Computed values

Formula & Space group & Functional & Result \\
\hline
LaMgAl4 & P6/mmm & r²SCAN & spin polarization of the current (negative for minority spin) 0.00 %; smallest principal value of the plasma frequency tensor 2.34 eV; ω_p (maximum over directions) 5.10 eV; product of bulk resistivity and electron mean free path 17.9 10⁻¹⁶ Ω m²; minimum ρλ over the transport axes 13.5 10⁻¹⁶ Ω m²; ρλ along the worst axis 51.5 10⁻¹⁶ Ω m² \\
SrTaS3 & Pnma & r²SCAN & spin polarization of the current (negative for minority spin) 0.00 %; smallest principal value of the plasma frequency tensor 0.23 eV; ω_p (maximum over directions) 3.04 eV; product of bulk resistivity and electron mean free path 65.9 10⁻¹⁶ Ω m²; minimum ρλ over the transport axes 23.1 10⁻¹⁶ Ω m²; RMS Fermi velocity v_F,rms 3.88 10⁵ m/s \\
Cu₂Te₃ & C2/m & r²SCAN & spin polarization of the current (negative for minority spin) 0.00 %; smallest principal value of the plasma frequency tensor 3.14 eV; ω_p (maximum over directions) 4.54 eV; product of bulk resistivity and electron mean free path 19.6 10⁻¹⁶ Ω m²; minimum ρλ over the transport axes 16.8 10⁻¹⁶ Ω m²; ρλ along the worst axis 28.7 10⁻¹⁶ Ω m² \\
Pt₃S₂ & R32 & r²SCAN & spin polarization of the current (negative for minority spin) 0.00 % \\
SnAu₂Sb & P6̄m2 & r²SCAN & spin polarization of the current (negative for minority spin) 0.00 %; smallest principal value of the plasma frequency tensor 6.06 eV; ω_p (maximum over directions) 6.89 eV; product of bulk resistivity and electron mean free path 11.9 10⁻¹⁶ Ω m²; minimum ρλ over the transport axes 11.3 10⁻¹⁶ Ω m²; ρλ along the worst axis 13.3 10⁻¹⁶ Ω m² \\
Ti₂ZrSb & Cmcm & r²SCAN & spin polarization of the current (negative for minority spin) 0.00 %; smallest principal value of the plasma frequency tensor 1.86 eV; ω_p (maximum over directions) 3.59 eV; product of bulk resistivity and electron mean free path 20.3 10⁻¹⁶ Ω m²; minimum ρλ over the transport axes 15.8 10⁻¹⁶ Ω m²; ρλ along the worst axis 47.1 10⁻¹⁶ Ω m² \\
PtMg₂Si₂ & C2/m & r²SCAN & spin polarization of the current (negative for minority spin) 0.00 %; smallest principal value of the plasma frequency tensor 3.24 eV; ω_p (maximum over directions) 5.65 eV; product of bulk resistivity and electron mean free path 19.1 10⁻¹⁶ Ω m²; minimum ρλ over the transport axes 13.0 10⁻¹⁶ Ω m²; ρλ along the worst axis 32.1 10⁻¹⁶ Ω m² \\
Co₂LiS₄ & Fd3̄m & r²SCAN & spin polarization of the current (negative for minority spin) 0.00 %; smallest principal value of the plasma frequency tensor 2.02 eV; ω_p (maximum over directions) 2.02 eV; product of bulk resistivity and electron mean free path 21.8 10⁻¹⁶ Ω m²; minimum ρλ over the transport axes 21.8 10⁻¹⁶ Ω m²; ρλ along the worst axis 21.8 10⁻¹⁶ Ω m² \\